| Formula | Symmetry | Case | Method | Result |
|---|---|---|---|---|
| Ta2Ni2Sn | Cmmm | - | PBEsol | volume 15.2 Å³ per atom |
| CsScMnBr6 | P312 | - | PET-OMat-S (machine-learned potential) | bulk modulus 13 GPa |
| KTb(C2O4)(SO4)·H2O | P2_1/c | - | r2SCAN+rVV10 shifted to the HSE06 gap | refractive index at 589 nm (at 4° from a) 1.64; refractive index at 589 nm (along b) 1.66; refractive index at 589 nm (nearly perpendicular to the ab plane) 1.68 |
| Fe3Al2Si4(001) [Cmcm]/MoS2(0001) [R3m] interface | - | - | r2SCAN+rVV10 | shortest distance across 2.13 Å; interface dipole -0.85 eV |
| Sc3CoAl | C2/m | - | r2SCAN | states at the Fermi level 0.74 per eV per atom |
| Ca2Ag2US6 | C2/m | - | r2SCAN+rVV10 shifted to the HSE06 gap | theoretical onset above band gap 0.09 eV; onset of direct absorption at 10 per μm 2.15 eV; direct absorption at 589 nm 6.6 per μm; efficiency of an ideal solar cell 0.5 μm thick by direct absorption 26.8 % |
| La11Y5O24 | C2 | holes in the valence band | r2SCAN + SOC | Seebeck coefficient at 600 K (doping 1e+18 per cm³) 697 μV/K; Seebeck coefficient at 600 K (doping 1e+19 per cm³) 499 μV/K; Seebeck coefficient at 600 K (doping 1e+20 per cm³) 305 μV/K; Seebeck coefficient at 600 K (doping 1e+21 per cm³) 130 μV/K |
| PaRuAsH | P4/nmm | - | r2SCAN | wavelength (dip in reflectance) 570 nm; reflectance (dip in reflectance) 46 % |